Calculated properties

hexagonal ScHBrCl in P63mc, hexagonal, 600 K; r²SCAN+rVV10; lattice thermal conductivity within one 100 nm grain (a): 5.3 W/(m K); lattice thermal conductivity within one 100 nm grain (b): 5.3 W/(m K); lattice thermal conductivity within one 100 nm grain (c): 0.48 W/(m K)
BaAu2SbSe4 in I222; r²SCAN+rVV10; energy of formation: -0.63 eV/atom
orthorhombic Ca4Bi6O13 in Amm2, orthorhombic; r²SCAN; strongest infrared line: 354 cm-1; strongest infrared line's intensity: 2274 km/mol; total infrared intensity: 19544 km/mol; highest polar longitudinal frequency: 715 cm-1
AgPt2Se4 in Fd-3m; r²SCAN; absorption of a small sphere in water (400 to 700 nm): 14 μm²/μm³; absorption of a small sphere in water (700 to 1350 nm): 6.6 μm²/μm³
rhombohedral GaZr4S8 in R-3m, rhombohedral; r²SCAN+rVV10; electrons per atom (filled shells, Ga 4s): 1.7; band centre from the Fermi level (filled shells, Ga 4s): -4.37 eV; electrons per atom (filled shells, Ga 4p): 1.2; electrons per atom (filled shells, Zr 4d): 2.7; electrons per atom (filled shells, S 3p): 4.6; band centre from the Fermi level (filled shells, S 3p): -3.93 eV
CdI2-type ZrSe2, Nb(Zr) defect, at the chemical potential limit most favorable to the defect; r²SCAN+rVV10 with HSE06 band edges; formation energy with Fermi level at valence band top (charge +1): 0.15 eV; formation energy with Fermi level at valence band top (charge 0): 0.65 eV; formation energy with Fermi level at valence band top (charge -1): 1.42 eV
tetragonal BaRuCoAs2 in I-4m2, tetragonal; HSE06; lowest optical phonon at the zone centre (negative if imaginary): 85.09 cm⁻¹
monoclinic UO2(SeO4) in P21/c, monoclinic; r²SCAN; electron mass (at 2° from the normal to the bc plane): 24 m_e; electron mass (at 2° from c): 46 m_e
NbPt3 in P4/mmm, on the lattice of MoPt3; PBEsol; mean distance to the nearest neighbour: 2.742 Å; mean distance from the Nb site to its 12 nearest neighbours: 2.747 Å
Tm2OsB6 in Pbam; r²SCAN; mean Bader charge (Tm): 1.69 e; mean Bader charge (Os): -0.15 e; mean Bader charge (B): -0.54 e
orthorhombic RuB2(110) grown on tetragonal ZnGeAs2(110); r²SCAN+rVV10 (remark: this method failed a lab check: work of separation); work of separation: 2.02 J/m²
monoclinic BaScBSe4 in P21/m, monoclinic; r²SCAN; electron density of states mass: 1.9 m_e; effective density of conduction states at 300 K: 6.4e+19 per cm³; distance to the next conduction band: 0.28 eV; hole mass: 0.70 m_e; hole density of states mass: 1.2 m_e; effective density of valence states at 300 K: 3.3e+19 per cm³
hexagonal Sr3Si5 in P-62m, hexagonal; r²SCAN; wavelength (dip in reflectance): 660 nm; reflectance (dip in reflectance): 37 %
monoclinic Zn2SSe in Cm, monoclinic, V(Zn)^{×} defect (site 2 of 6), 24-atom simulation cell; WC (remark: doubtful); net spin moment of the cell: 0.312 μB; largest spin moment on one atom: 0.078 μB
rhombohedral TlYbS2 in R-3m, rhombohedral; r²SCAN; energy above hull: 8 meV/atom; cohesive energy: 4.01 eV/atom; density: 7.24 g/cm³; formation energy with spin-orbit coupling: -1.494 eV/atom
LaHf2Ir2 in I4/mmm, (001) surface; r²SCAN; work function: 2.93 eV
LiNbO3-type ZnGeO3, under uniaxial strain of +2% in the [11-20] direction, other dimensions fixed; r²SCAN; calculated smallest direct gap: 2.232 eV
pyrite-type SnN2, 600 K; r²SCAN; frequency below which heat is carried in 100 nm grains (50%): 134 cm-1; frequency below which heat is carried in 100 nm grains (90%): 237 cm-1
orthorhombic TaRhCu2Ni2 in Imm2, orthorhombic; HSE06; bulk modulus: 223 GPa
monoclinic MnO(SO4) in C2/c, monoclinic; r²SCAN+U; shear modulus: 56.7 GPa; Young's modulus: 141 GPa; Poisson ratio: 0.24; density: 3.58 g/cm³; hydrostatic bulk modulus: 89.3 GPa; universal anisotropy index: 1.4
tetragonal CaLa3Si8 in P-4m2, tetragonal; r²SCAN; volume: 21.6 Å³/atom
hexagonal Ti5Co in P63/mmc, hexagonal; MEAM (force field) (remark: doubtful: it relaxed to a cell whose proportions differ from the given one's by over 8%); volume: 16.1 Å³/atom
tetragonal Sr2Ir2CdSi in P4mm, tetragonal; PBEsol; density of states within about 0.4 eV of the Fermi level: 0.338 states/eV per atom; highest zone-centre vibration of the computed cell: 388.7 cm⁻¹
GaAlO3 in Pna21; r²SCAN; density: 5.04 g/cm³; energy above competing phases: 21 meV/atom; cohesive energy: 5.67 eV/atom
Sr2NiTaO6 in I4/m, (001) surface; r²SCAN; surface energy: 1.22 J/m2
hexagonal Li3Ba2SrBi3 in P63/mcm, hexagonal; r²SCAN+rVV10; calculated band gap: 0.95 eV
CaSbAsO6 in P-31c; r²SCAN; electron Frohlich coupling: 1.82; electron polaron binding: 130 meV; electron polaron mass: 0.62 m_e; hole Frohlich coupling: 5.83; mean longitudinal polar phonon: 70 meV
AlZr6Sn in P-6m2, on the lattice of MgZr6Sn; HSE06; calculated band gap: 0.00 eV
cubic Rb2SnCl6 in Fm-3m, cubic, conduction electrons; r²SCAN + spin-orbit coupling; highest power factor over relaxation time (300 K): 2.8 ×10¹⁰ W/(m K² s); highest power factor over relaxation time (600 K): 7.6 ×10¹⁰ W/(m K² s); highest power factor over relaxation time (900 K): 13 ×10¹⁰ W/(m K² s)
tetragonal BaRhSiN in P4/nmm, tetragonal; r²SCAN; mean interband ε2 from 800 to 2500 nm: 11
HfMn4In in F-43m; r²SCAN; quadrupole coupling size (Mn): 36.4 MHz; highest NQR line (Mn): 10.3 MHz; field gradient Vzz (In): -1.15 ×10²¹ V/m²; field gradient's asymmetry (In): 0.00; quadrupole coupling size (In): 21.5 MHz; highest NQR line (In): 3.58 MHz
tetragonal Sr2CaBiP in P4/mmm, tetragonal; r²SCAN+rVV10; volume: 35.5 Å³/atom